Crystal, Space group, Functional, Result, measured
PbTiO3, P2_1/m, r2SCAN+rVV10 shifted to the HSE06 gap, long-wavelength refractive index 2.35; high-frequency dielectric constant ε∞ 5.50; optical constant n at 589 nm 2.44; static electronic birefringence 0.198; birefringence (λ = 589 nm) 0.234; Abbe value 19, "PbTiO3 (P4mm): electronic permittivity = 7 (300 K); PbTiO3 (tetragonal, P4mm): refractive index = 2.75 (at 589 nm)"
C5H11IN2OS, P-1, r2SCAN+rVV10 shifted to the HSE06 gap, long-wavelength refractive index 1.77; high-frequency dielectric constant ε∞ 3.13; optical constant n at 589 nm 1.81; static electronic birefringence 0.216; birefringence (λ = 589 nm) 0.244; Abbe value 27, -
Cs2AgHgCl6, I4/mmm, r2SCAN+rVV10 shifted to the HSE06 gap, long-wavelength refractive index 2.85; high-frequency dielectric constant ε∞ 8.10; optical constant n at 589 nm 2.25; static electronic birefringence 0.750; birefringence (λ = 589 nm) 0.352; direct-transition absorption onset at α = 1 × 10⁴ cm⁻¹ 1.00 eV, -
C16H14N4NiO6S4, P-1, r2SCAN+rVV10 shifted to the HSE06 gap, long-wavelength refractive index 1.97; high-frequency dielectric constant ε∞ 3.88; optical constant n at 589 nm 2.10; static electronic birefringence 0.696; birefringence (λ = 589 nm) 0.880; Abbe value 6.1, -
YAgSnS3, Pnma, r2SCAN shifted to the HSE06 gap, long-wavelength refractive index 2.79; high-frequency dielectric constant ε∞ 7.77; optical constant n at 589 nm 3.13; static electronic birefringence 0.154; birefringence (λ = 589 nm) 0.215; direct-transition absorption onset at α = 1 × 10⁴ cm⁻¹ 2.47 eV, -
CsNa3(NO3)4, R32, r2SCAN shifted to the HSE06 gap, long-wavelength refractive index 1.54; high-frequency dielectric constant ε∞ 2.38; optical constant n at 589 nm 1.56; static electronic birefringence 0.223; birefringence (λ = 589 nm) 0.239; Abbe value 41, -
LiAu3ZrTe4, P-43m, r2SCAN+rVV10 shifted to the HSE06 gap, long-wavelength refractive index 3.08; high-frequency dielectric constant ε∞ 9.49; optical constant n at 589 nm 3.77; direct-transition absorption onset at α = 1 × 10⁴ cm⁻¹ 1.69 eV; calculated absorption onset energy minus bandgap 0.03 eV; direct-transition absorption onset at α = 10 × 10⁴ cm⁻¹ 2.27 eV, -
K6OBr4, R-3c, r2SCAN+rVV10 shifted to the HSE06 gap, long-wavelength refractive index 1.62; high-frequency dielectric constant ε∞ 2.62; optical constant n at 589 nm 1.65; static electronic birefringence 0.000; birefringence (λ = 589 nm) 0.001; Abbe value 28, -
KBiF6, P42/mcm, r2SCAN shifted to the HSE06 gap, long-wavelength refractive index 1.47; high-frequency dielectric constant ε∞ 2.16; optical constant n at 589 nm 1.49; static electronic birefringence 0.006; birefringence (λ = 589 nm) 0.006; Abbe value 46, -
C12H8AgF6N6P, P-1, r2SCAN+rVV10 shifted to the HSE06 gap, long-wavelength refractive index 1.91; high-frequency dielectric constant ε∞ 3.66; static electronic birefringence 0.762; birefringence (λ = 589 nm) 1.230; direct-transition absorption onset at α = 1 × 10⁴ cm⁻¹ 1.62 eV; calculated absorption onset energy minus bandgap 0.02 eV, -
K2Sc2ZrS6, C2/m, r2SCAN+rVV10 shifted to the HSE06 gap, long-wavelength refractive index 2.34; high-frequency dielectric constant ε∞ 5.47; optical constant n at 589 nm 2.52; static electronic birefringence 0.224; birefringence (λ = 589 nm) 0.318; direct-transition absorption onset at α = 1 × 10⁴ cm⁻¹ 3.20 eV, -
Rb2TcI4Br2, I4/mmm, r2SCAN+rVV10 shifted to the HSE06 gap, long-wavelength refractive index 2.24; high-frequency dielectric constant ε∞ 5.02; optical constant n at 589 nm 2.70; static electronic birefringence 0.154; birefringence (λ = 589 nm) 0.419; direct-transition absorption onset at α = 1 × 10⁴ cm⁻¹ 2.20 eV, -
ZnAs, Pbca, r2SCAN shifted to the HSE06 gap, long-wavelength refractive index 3.86; high-frequency dielectric constant ε∞ 14.9; optical constant n at 589 nm 4.71; static electronic birefringence 0.324; birefringence (λ = 589 nm) 0.753; direct-transition absorption onset at α = 1 × 10⁴ cm⁻¹ 1.40 eV, -
C3H11MnNO8P2, P-1, r2SCAN+U+rVV10 shifted to the HSE06 gap, long-wavelength refractive index 1.63; high-frequency dielectric constant ε∞ 2.65; optical constant n at 589 nm 1.64; static electronic birefringence 0.027; birefringence (λ = 589 nm) 0.028; Abbe value 68, -
cristobalite-type PON, I2_12_12_1, r2SCAN shifted to the HSE06 gap, long-wavelength refractive index 1.73; high-frequency dielectric constant ε∞ 2.98; optical constant n at 589 nm 1.75; static electronic birefringence 0.098; birefringence (λ = 589 nm) 0.107; Abbe value 59, -
C13H12ClN3O3, Cc, r2SCAN+rVV10 shifted to the HSE06 gap, long-wavelength refractive index 1.88; high-frequency dielectric constant ε∞ 3.53; optical constant n at 589 nm 1.97; static electronic birefringence 0.500; birefringence (λ = 589 nm) 0.625; Abbe value 11, -
Tl2PbOsO6, R-3, r2SCAN shifted to the HSE06 gap, long-wavelength refractive index 3.79; high-frequency dielectric constant ε∞ 14.4; optical constant n at 589 nm 2.52; static electronic birefringence 0.085; birefringence (λ = 589 nm) 0.033; direct-transition absorption onset at α = 1 × 10⁴ cm⁻¹ 0.92 eV, -
CsLiPtCl6, P312, r2SCAN+rVV10 shifted to the HSE06 gap, long-wavelength refractive index 1.83; high-frequency dielectric constant ε∞ 3.35; optical constant n at 589 nm 1.90; static electronic birefringence 0.015; birefringence (λ = 589 nm) 0.025; Abbe value 16, -
AgNpCl6, R-3, r2SCAN+rVV10 shifted to the HSE06 gap, long-wavelength refractive index 2.27; high-frequency dielectric constant ε∞ 5.17; optical constant n at 589 nm 2.29; static electronic birefringence 0.029; birefringence (λ = 589 nm) 0.272; direct-transition absorption onset at α = 1 × 10⁴ cm⁻¹ 1.66 eV, -
Sr3Sn2O7, Cmcm, r2SCAN shifted to the HSE06 gap, long-wavelength refractive index 1.88; high-frequency dielectric constant ε∞ 3.53; optical constant n at 589 nm 1.91; static electronic birefringence 0.022; birefringence (λ = 589 nm) 0.023; Abbe value 38, -
BaSr2PbS4, Imma, r2SCAN shifted to the HSE06 gap with spin–orbit coupling, long-wavelength refractive index 2.38; high-frequency dielectric constant ε∞ 5.68; optical constant n at 589 nm 2.56; static electronic birefringence 0.012; birefringence (λ = 589 nm) 0.023; Abbe value 8.9, -
KMgPuCl6, P-31c, r2SCAN+rVV10 shifted to the HSE06 gap, long-wavelength refractive index 1.62; high-frequency dielectric constant ε∞ 2.62; optical constant n at 589 nm 1.64; static electronic birefringence 0.033; birefringence (λ = 589 nm) 0.035; Abbe value 55, -
CrTa2O5N, Pmn2_1, r2SCAN+U shifted to the HSE06 gap, long-wavelength refractive index 2.36; high-frequency dielectric constant ε∞ 5.58; optical constant n at 589 nm 2.46; static electronic birefringence 0.251; birefringence (λ = 589 nm) 0.290; Abbe value 19, -